First-principles data

[r²SCAN] Fe₂Lu₂P₂N (C2/m): cell volume (Z = 2) = 210.4 Å³, volume per atom = 15.03 Å³
[r2SCAN+D3(BJ)] chalcopyrite SnCdP₂: conventional cell volume = 402.1 Å³, number of formula units Z = 4
[PET-OMAD-S (machine-learned potential)] zirconium platinum silicide (ZrPtSi₂) (Pmn2₁): unit-cell volume (Z = 2) = 123.5 Å³, volume per atom = 15.44 Å³
[MACE-MPA-0 (machine-learned potential)] rubidium manganese bromide (Rb₂MnBr₄) (I4/mmm) (remark: not the ground state): unit-cell volume (14 atoms) = 507.9 Å³
[r2SCAN+rVV10] HgEuGeSe₄ (Ama2): unit cell volume = 752.1 Å³, number of formula units Z = 4
[SevenNet-l3i5 (machine-learned potential)] Ag2CdZn3Ga2S8 (P1): cell volume = 350.5 Å³, number of formula units Z = 1
[PBEsol] intermetallic Ru₂Co₃Ni₉Zn₂ (Fmm2): unit-cell volume (64 atoms) = 701.3 Å³
[r²SCAN] scandium indium telluride (ScInTe₂) (R3̄m): unit cell volume (hexagonal axes, 12 atoms) = 370.1 Å³, volume per atom = 30.84 Å³
[MACE-MPA-0 (machine-learned potential)] LaNi3Cu2 (Cmmm): cell volume V = 179.3 Å³, number of atoms in the cell = 12
[MACE-MPA-0 (machine-learned potential)] Cu4Sc3GaO8 (P-3m1): unit cell volume (Z = 1) = 204.1 Å³
[r²SCAN] intermetallic Li₂MgPb (P6₃/mmc): volume of the unit cell (Z = 2) = 178.8 Å³
[r²SCAN] intermetallic Sr₂Ag₅Cd₅ (Cmmm): conventional cell volume = 556.8 Å³, number of formula units Z = 2
[rVV10] CAl₄I₆O (R3m): unit-cell volume (hexagonal axes, 36 atoms) = 1273 Å³
[r²SCAN] intermetallic Ag₃Al₅ (Pmmm): cell volume V (Z = 1) = 132.3 Å³, volume per atom = 16.54 Å³
[r²SCAN] B2 CuZr: volume of the conventional unit cell (Z = 1) = 34.48 Å³
[r²SCAN] intermetallic PdPt₃Ag₂Ga₂ (I4mm): volume of the unit cell = 245.5 Å³, number of formula units Z = 2